Calculated properties

crystal	symmetry	case	functional	remark	result	experiment
tetragonal TbCu4Al8 intermetallic	I4/mmm, no. 139	-	r2SCAN meta-GGA	-	elastic stiffness C11 210 GPa; elastic stiffness C12 71.8 GPa; elastic stiffness C13 62.4 GPa; elastic stiffness C33 216 GPa; elastic stiffness C44 69.4 GPa; elastic stiffness C66 83.1 GPa	-
cubic Lu2CdSe4 (lutetium cadmium selenide)	Fd-3m, no. 227	-	perturbation theory (r2SCAN)	-	high-frequency dielectric constant ε_∞ used in the AMSET calculation 6.5	-
trigonal V4Au2CN	P-3m1, no. 164	-	r2SCAN meta-GGA	-	ω_p 3.57 eV; Fermi velocity v_F (rms) 3.17 ×10⁵ m/s; product of resistivity and mean free path 13.3 ×10⁻¹⁶ Ω m²; lowest plasma frequency ω_p 3.14 eV; max. plasma freq. 3.76 eV; ρ × λ (best axis) 11.2 ×10⁻¹⁶ Ω m²	-
ScCoRhSn	Pmmm	-	MACE-MPA-0 (machine-learned potential)	-	Debye temperature from elastic constants 322.9 K	-
YSi/Si(111) Schottky junction, with segregated O	-	-	r2SCAN with HSE06 band edges	this method failed its lab check	n-type barrier height 0.56 eV; p-type barrier height 0.56 eV	-
Sr3Fe2IrO9	C2/m	-	HSE06 hybrid DFT	-	maximum magnitude of the atomic-sphere moment μ(Fe) 3.95 μ_B; maximum magnitude of the atomic-sphere moment μ(Ir) 1.22 μ_B; maximum magnitude of the atomic-sphere moment μ(O) 0.23 μ_B	-
TiAl(101)–TiAl-terminated Ti3AlC(001) interface	-	-	r2SCAN+rVV10	-	ideal work of separation 2.97 J/m²; W_adh (upper limit 2 × metal surface energy) 2.97 J/m²; contact angle 63 degrees; interfacial separation 2.30 Å	-
monoclinic Sr2NbMoO6 (strontium niobium molybdenum oxide)	P21/c, no. 14	-	r2SCAN+U	-	modulus of elasticity in shear 81.6 GPa; Young's modulus E 211 GPa; Poisson ratio 0.29; mass per unit volume 5.83 g/cm^3; bulk modulus of elasticity 169 GPa; elastic anisotropy index Aᵁ 0.20	-
Mg2Rh4InSn	P4/mmm	-	r2SCAN meta-GGA	-	4d-projected local density of states at the Fermi level per eV per rhodium atom 0.24; 5s-projected local density of states at the Fermi level per eV per indium atom 0.032; 5p-projected local density of states at the Fermi level per eV per indium atom 0.13; 5s-projected local density of states at the Fermi level per eV per tin atom 0.025; 5p-projected local density of states at the Fermi level per eV per tin atom 0.15	-
tetragonal Pt2CuZn5 intermetallic	I4/mmm, no. 139	-	r2SCAN meta-GGA	elastically unstable	mass per unit volume 11.8 g/cm^3	-
MgNH	P6/m	interstitial Mg	r2SCAN with HSE06 band edges	-	ZPL energy for hole capture by the +1 charge state 2.03 eV; reorganization energy for hole capture by the q = +1 defect 1.60 eV; mean phonon energy E_ph for capture of a hole by the +1 charge state 41 meV; lower-bound estimate of the Huang–Rhys parameter S for hole trapping in charge state +1 39.2; classical nonradiative hole-trapping barrier (defect charge +1 before capture) 0.03 eV	-
orthorhombic Mg2Pd8Te (magnesium palladium telluride)	Immm, no. 71	-	r2SCAN meta-GGA	-	4d-projected local density of states at the Fermi level per eV per palladium atom 0.25; 5s-projected local density of states at the Fermi level per eV per tellurium atom 0.039; 5p-projected local density of states at the Fermi level per eV per tellurium atom 0.51	-
monoclinic NiS2 (nickel sulfide)	P21/c, no. 14	ultrathin sheet, 1 layer thick	rVV10	-	cleaving energy 0.49 J/m²	-
monoclinic ThCN	C2/m, no. 12	-	r2SCAN+SOC	-	S (undoped, 900 K) 267 μV/K	-
tetragonal Co2VIn intermetallic	P4/mmm, no. 123	-	r2SCAN meta-GGA	-	volume 13.6 Å³/atom	-
Ta5Ga3	I4/mcm	-	r2SCAN meta-GGA	-	ω_p 3.60 eV; Fermi velocity v_F (rms) 3.89 ×10⁵ m/s; product of resistivity and mean free path 15.7 ×10⁻¹⁶ Ω m²; lowest plasma frequency ω_p 3.16 eV; max. plasma freq. 3.80 eV; ρ × λ (best axis) 13.9 ×10⁻¹⁶ Ω m²	-
YAlAs2	P3m1	-	GGA-PBEsol	-	volume 27.8 Å³/atom	-
tetragonal BaAl4As2O12	I4/m, no. 87	temperature: 300 K	r2SCAN meta-GGA	-	50% quantile of the κ_L-weighted phonon frequency distribution for a 100 nm grain size 134 cm^-1; 90% quantile of the κ_L-weighted phonon frequency distribution for a 100 nm grain size 351 cm^-1	-
FeNi2Au	I4/mmm	-	r2SCAN meta-GGA	-	R(450 nm) 65 %; R(550 nm) 67 %; R(633 nm) 68 %; R(650 nm) 68 %	-
tetragonal Al2MoO6 (aluminum molybdenum oxide)	P42/mnm, no. 136	-	r2SCAN meta-GGA	-	average on-site force constant of Al 277 N/m; average on-site force constant of Mo 582 N/m; average on-site force constant of O 263 N/m	-
monoclinic K3PuSe4 (potassium plutonium selenide)	P2/c, no. 13	-	r2SCAN+rVV10	-	E_hull 84 meV/atom; atomisation energy per atom 3.56 eV atom⁻¹; mass per unit volume 4.45 g/cm^3; energy of formation including the spin-orbit interaction -1.424 eV atom⁻¹	-
amorphous GaO (atomic ratio Ga:O = 40:60)	-	iron substituting for gallium (FeGa), site-averaged	HSE06 hybrid DFT	this method missed its lab check; a learned potential made the glass; often inside a band	0 → +1 charge transition level above the valence band top, atoms fixed in the relaxed structure of charge state 0 -0.21 eV; energy separation from the vertical 0 → +1 level up to the conduction band edge 3.97 eV; 0 → -1 charge transition level above the valence band top, atoms fixed in the relaxed structure of charge state 0 4.32 eV; energy separation from the vertical 0 → -1 level up to the conduction band edge -0.59 eV	-
TiPt6Pd	P4/mmm	at 15 GPa	PET-OMAD-S (machine-learned potential)	-	lowest zone-center optical phonon frequency (negative if imaginary) 97.98 cm^-1	-
triclinic (C4H6O2N2)(C4H4O4)	P-1, no. 2	-	r2SCAN+rVV10	-	E_hull 178 meV/atom; atomisation energy per atom 4.86 eV atom⁻¹; mass per unit volume 1.70 g/cm^3	-
tetragonal Y2Fe14B (yttrium iron boride)	P42/mnm, no. 136	-	revPBE+D3	-	speed of sound for longitudinal waves 5.79 km/s; v_T 3.27 km/s; Debye temperature θ_D 462 K	Debye temperature = 429 K (298 K)
rhombohedral RbK2InCl6 (rubidium potassium indium chloride)	R3, no. 146	-	r2SCAN+rVV10	-	ΔE(VB1–VB2) 0.00 eV	-
hexagonal Ba5Y2Al2ZrO13	P63/mmc, no. 194	-	r2SCAN meta-GGA	-	electron mass m* in the basal (ab) plane 0.78 m₀; c-axis electron effective mass 2.3 m₀	-
YNi2Ga	P63/mmc	-4.5% biaxial strain in the (0001) plane	r2SCAN meta-GGA	-	volume 15.5 Å³/atom	-
trigonal Sc3Zn2Ga intermetallic	P-3m1, no. 164	+1.6% (0001) biaxial strain	HSE06 hybrid DFT	-	lowest zone-center optical phonon frequency (negative if imaginary) 105.3 cm^-1	-
Zn4SeS3	R3m	holes	HSE06+SOC	-	peak thermoelectric power factor per relaxation time at 600 K for a thermopower magnitude of 100 μV/K or more 7.4 ×10¹⁰ W/(m K² s)	-
hexagonal ordered Mn2Ga0.5Al0.5C	P-6m2, no. 187	(10-10) surface, terminated by Ga (out of Mn2Ga) over 2 Mn (out of Mn2Al) and 2 C and, on the other side, terminated by Al (out of Mn2Al) over 2 Mn (out of Mn2Ga) and 2 C	r2SCAN meta-GGA	-	average surface energy 1.58 J/m²; mean direction-averaged surface stress (tensile positive) 1.3 N/m	-
tetragonal CaY4In5 intermetallic	P4/mmm, no. 123	-	r2SCAN meta-GGA	-	ε_2^inter(0.5 eV) 34; ε_2^inter(0.75 eV) 29; ε_2^inter(1 eV) 31; ε_2^inter(1.25 eV) 37; ε_2^inter(1.5 eV) 31; ε_2^inter(2 eV) 24	-